orthorhombic ZnSiN2 (Pna21), electrons / HSE06 + SOC / max. power factor/τ (T = 300 K): 2.4 ×10¹⁰ W/(m K² s) / max. power factor/τ (T = 600 K): 6.7 ×10¹⁰ W/(m K² s) / max. power factor/τ (T = 900 K): 12 ×10¹⁰ W/(m K² s)
S6SnTa3 (P63/mcm), hole transport / HSE06 + SOC / max. power factor/τ (T = 300 K): 1.3 ×10¹⁰ W/(m K² s) / max. power factor/τ (T = 600 K): 4.8 ×10¹⁰ W/(m K² s) / max. power factor/τ (T = 900 K): 10 ×10¹⁰ W/(m K² s)
S3Y2 (Pnma), hole transport / r2SCAN + SOC (remark: The undoped crystal's own electrons and holes change the coefficient by 10 μV/K or more up to 10¹⁸ per cm³ at 900 K, and the second set's often at heavier doping and lower temperature too. Those values hang on the gap, and on giving electrons and holes the same relaxation time. r2SCAN usually makes a gap too narrow. HSE06 gives these bands a gap of 1.44 eV) / peak relaxation-time-normalized power factor at room temperature with S at least 100 μV K⁻¹ in absolute value: 5.7 ×10¹⁰ W/(m K² s)
TlHCO2 (Pnna), hole transport / r2SCAN + SOC / max. power factor/τ (T = 300 K): 8.9 ×10¹⁰ W/(m K² s) / max. power factor/τ (T = 600 K): 18 ×10¹⁰ W/(m K² s) / max. power factor/τ (T = 900 K): 24 ×10¹⁰ W/(m K² s)
SrLaAsTe (R3m), electrons / r2SCAN + SOC (remark: The undoped crystal's own electrons and holes change the coefficient by 10 μV/K or more up to 10¹⁸ per cm³ at 900 K, and the second set's often at heavier doping and lower temperature too. Those values hang on the gap, and on giving electrons and holes the same relaxation time. r2SCAN usually makes a gap too narrow. HSE06 gives these bands a gap of 1.12 eV) / max. power factor/τ (T = 300 K): 11 ×10¹⁰ W/(m K² s) / max. power factor/τ (T = 600 K): 30 ×10¹⁰ W/(m K² s) / max. power factor/τ (T = 900 K): 53 ×10¹⁰ W/(m K² s)
AgNbO7Se2 (Cmcm), hole transport / HSE06 + SOC (remark: The holes are so heavy that they may hop rather than move in bands, which the calculation assumes) / max. power factor/τ (T = 300 K): 9.0 ×10¹⁰ W/(m K² s) / max. power factor/τ (T = 600 K): 8.3 ×10¹⁰ W/(m K² s) / max. power factor/τ (T = 900 K): 6.4 ×10¹⁰ W/(m K² s)
O2Te (C2/c), electron transport / HSE06 + SOC / peak relaxation-time-normalized power factor at 600 K with S at least 100 μV K⁻¹ in absolute value: 23 ×10¹⁰ W/(m K² s)
Na2PdSe2 (Cmc21), electron transport / HSE06 + SOC / max. power factor/τ (T = 300 K): 17 ×10¹⁰ W/(m K² s) / max. power factor/τ (T = 600 K): 39 ×10¹⁰ W/(m K² s) / max. power factor/τ (T = 900 K): 67 ×10¹⁰ W/(m K² s)
Be2La2O5 (C2/c), electron transport / r2SCAN + SOC / max. power factor/τ (T = 300 K): 13 ×10¹⁰ W/(m K² s) / max. power factor/τ (T = 600 K): 20 ×10¹⁰ W/(m K² s) / max. power factor/τ (T = 900 K): 20 ×10¹⁰ W/(m K² s)
Cu3SbS4 (Pmn21), electrons / HSE06 + SOC / peak relaxation-time-normalized power factor at room temperature with S at least 100 μV K⁻¹ in absolute value: 1.5 ×10¹⁰ W/(m K² s)
AgInSe2 (R-3m), hole transport / r2SCAN + SOC (remark: The undoped crystal's own electrons and holes change the coefficient by 10 μV/K or more up to 10²¹ per cm³ at 300 K, up to 10²¹ at 600 K and up to 10²¹ at 900 K, and the second set's often at heavier doping and lower temperature too. Those values hang on the overlap, and on giving electrons and holes the same relaxation time. r2SCAN can close a real gap. HSE06 gives these bands a gap of 0.15 eV) / max. power factor/τ (T = 300 K): 46 ×10¹⁰ W/(m K² s) / max. power factor/τ (T = 600 K): 100 ×10¹⁰ W/(m K² s) / max. power factor/τ (T = 900 K): 120 ×10¹⁰ W/(m K² s)
Al2BiSe4 (P4/nnc), hole transport / r2SCAN + SOC / max. power factor/τ (T = 300 K): 13 ×10¹⁰ W/(m K² s) / max. power factor/τ (T = 600 K): 17 ×10¹⁰ W/(m K² s) / max. power factor/τ (T = 900 K): 18 ×10¹⁰ W/(m K² s)
P2SnZn (P-4m2), hole transport / r2SCAN + SOC (remark: The undoped crystal's own electrons and holes change the coefficient by 10 μV/K or more up to 10¹⁸ per cm³ at 900 K, and the second set's often at heavier doping and lower temperature too. Those values hang on the gap, and on giving electrons and holes the same relaxation time. r2SCAN usually makes a gap too narrow. HSE06 gives these bands a gap of 1.27 eV) / peak relaxation-time-normalized power factor at room temperature with S at least 100 μV K⁻¹ in absolute value: 14 ×10¹⁰ W/(m K² s)
F4Na2Pd (P21/c), electron transport / HSE06 + SOC (remark: The electrons are so heavy that they may hop rather than move in bands, which the calculation assumes) / max. power factor/τ (T = 300 K): 12 ×10¹⁰ W/(m K² s) / max. power factor/τ (T = 600 K): 9.7 ×10¹⁰ W/(m K² s) / max. power factor/τ (T = 900 K): 7.3 ×10¹⁰ W/(m K² s)
CuHgInTe3 (Cm), hole transport / r2SCAN + SOC (remark: The undoped crystal's own electrons and holes change the coefficient by 10 μV/K or more up to 10¹⁹ per cm³ at 300 K, up to 10¹⁹ at 600 K and up to 10²⁰ at 900 K, and the second set's often at heavier doping and lower temperature too. Those values, of which some even have their sign reversed, hang on the gap, and on giving electrons and holes the same relaxation time. r2SCAN usually makes a gap too narrow. HSE06 gives these bands a gap of 0.34 eV) / peak relaxation-time-normalized power factor at room temperature with S at least 100 μV K⁻¹ in absolute value: 4.3 ×10¹⁰ W/(m K² s) / peak relaxation-time-normalized power factor at 600 K with S at least 100 μV K⁻¹ in absolute value: 16 ×10¹⁰ W/(m K² s)
InSe3 (P1), holes / HSE06 + SOC / max. power factor/τ (T = 300 K): 11 ×10¹⁰ W/(m K² s) / max. power factor/τ (T = 600 K): 19 ×10¹⁰ W/(m K² s) / max. power factor/τ (T = 900 K): 23 ×10¹⁰ W/(m K² s)
In5Sb3SnTe (P1), electron transport / r2SCAN + SOC (remark: The undoped crystal's own electrons and holes change the coefficient by 10 μV/K or more up to 10¹⁸ per cm³ at 600 K and up to 10¹⁹ at 900 K, and the second set's often at heavier doping and lower temperature too. Those values hang on the gap, and on giving electrons and holes the same relaxation time. r2SCAN usually makes a gap too narrow. HSE06 gives these bands a gap of 0.12 eV) / max. power factor/τ (T = 300 K): 0.75 ×10¹⁰ W/(m K² s) / max. power factor/τ (T = 600 K): 7.6 ×10¹⁰ W/(m K² s) / max. power factor/τ (T = 900 K): 23 ×10¹⁰ W/(m K² s)
PrBi2O4I (P4/mmm), holes / HSE06 hybrid DFT / max. power factor/τ (T = 300 K): 17 ×10¹⁰ W/(m K² s) / max. power factor/τ (T = 600 K): 33 ×10¹⁰ W/(m K² s) / max. power factor/τ (T = 900 K): 60 ×10¹⁰ W/(m K² s)
PbSe (Cmcm), hole transport / HSE06 + SOC / peak relaxation-time-normalized power factor at 600 K with S at least 100 μV K⁻¹ in absolute value: 47 ×10¹⁰ W/(m K² s)
Bi2O4Zn (C2/m), hole transport / HSE06 + SOC / max. power factor/τ (T = 300 K): 6.0 ×10¹⁰ W/(m K² s) / max. power factor/τ (T = 600 K): 20 ×10¹⁰ W/(m K² s) / max. power factor/τ (T = 900 K): 37 ×10¹⁰ W/(m K² s)
AgBaInSe3 (P21/m), hole transport / HSE06 + SOC / max. power factor/τ (T = 300 K): 6.7 ×10¹⁰ W/(m K² s) / max. power factor/τ (T = 600 K): 13 ×10¹⁰ W/(m K² s) / max. power factor/τ (T = 900 K): 16 ×10¹⁰ W/(m K² s)
Ba2CaSnTe4 (P2/m), hole transport / HSE06 + SOC / max. power factor/τ (T = 300 K): 19 ×10¹⁰ W/(m K² s) / max. power factor/τ (T = 600 K): 27 ×10¹⁰ W/(m K² s) / max. power factor/τ (T = 900 K): 29 ×10¹⁰ W/(m K² s)
BO3PSr3 (P63/mmc), electron transport / HSE06 + SOC / max. power factor/τ (T = 900 K): 45 ×10¹⁰ W/(m K² s)
CTlZr2 (P63/mmc), hole transport / HSE06 + SOC / max. power factor/τ (T = 600 K): 3.2 ×10¹⁰ W/(m K² s) / max. power factor/τ (T = 900 K): 5.6 ×10¹⁰ W/(m K² s)